Calculated properties

Q: What does r2SCAN give for Al₂Lu₃F₁₅ (space group #167)?
A: The magnetic moment is 0.00 μB/formula unit.

Q: What does r2SCAN+rVV10 give for Ca2NF (space group I41/amd)?
A: The magnetic moment is 0.00 μB/formula unit.

Task: estimate the r2SCAN result for TlCuGaF6 (space group C2).
Answer: magnetic moment 1.00 μB/formula unit

Q: What does r2SCAN give for ScSr₂O₃F (space group #107)?
A: The magnetic moment is 0.00 μB/formula unit.